Simulation summary

## SrAu2AgZn2 in P-3m1, (10-10) face, 11.6 Å thick film
optB88-vdW results
surface energy per unit area: 1.24 J m-2

## HfIr in P2_1/m
r²SCAN results
bare conduction-electron plasma energy Ep: 4.91 eV
lowest principal unscreened plasma frequency: 3.85 eV
first (lowest) plasmon energy: 16.03 eV
solar absorptance of an opaque sample: 44 %
T_lum (film thickness 10 nm): 25 %
hyperbolic bandwidth: 0.00 eV

## Ca3Al11 in Immm
r²SCAN results
3p orbital population per Al atom (occupied states): 2.4
EF-referenced center of mass of the occupied Al 3p partial DOS: -3.29 eV

## TiSiC2 in P-4m2, (1 0 0) face, 14.3 Å thick film
r²SCAN results
surface electron affinity: 3.67 eV

## Zr2CrAg in P4/nmm, no spin
r²SCAN results
E_form: 0.07 eV atom⁻¹

## YMgScS4 in Imma
Meep, on r2SCAN with the gap of HSE06 results
extinction ratio of the wire-grid polarizer at 193 nm: 36.6 dB
transmittance of the wire-grid polarizer at 193 nm: 24 %

## CaPtBi2 in P4/nmm
r2SCAN+rVV10 results
bare conduction-electron plasma energy Ep: 5.11 eV
lowest principal unscreened plasma frequency: 2.57 eV
first (lowest) plasmon energy: 12.72 eV
plasmonic quality factor −ε1/ε2 at 633 nm: 1.3
solar absorptance of an opaque sample: 31 %
T_lum (film thickness 10 nm): 43 %

## Be3Te5 in P4_2/nnm
r2SCAN+rVV10 results
bulk elastic modulus: 33 GPa

## Ti2CoGe2 in C2/m
r²SCAN results
R at λ = 450 nm: 47 %
R at λ = 550 nm: 51 %
R at λ = 633 nm: 53 %
R at λ = 650 nm: 54 %

## CeSc3(BO3)4 in R32
r2SCAN+U results
electron density-of-states effective mass: 27 mₑ
CB effective density of states at 300 K: 3.5e+21 per cm³
energy separation to the next conduction band of the same spin: 0.02 eV
energy separation to the opposite-spin conduction band minimum: 0.82 eV
mh* (DOS): 23 mₑ
valence band effective density of states Nv at 300 K: 2.8e+21 per cm³

## Sc3CS2 in C2/m
r²SCAN results
ρ: 3.64 g/cm³
energy relative to competing phases: -21 meV per atom
E_coh: 6.04 eV atom⁻¹
DOS at EF: 0.31 per eV per atom

## HfCuGaAl in Pmmm, Cu_Al[0], 32-atom simulation cell
HSE06 results
average DOS within approximately ±0.4 eV of the Fermi level: 0.288 states/eV per atom